Simulation summary

Within Stillinger-Weber (force field), CdHg₃ZnSe₅ [No. 44] (2 GPa) is found to have a min. optical phonon freq. at Γ (imag. as negative) of 35.85 cm⁻¹.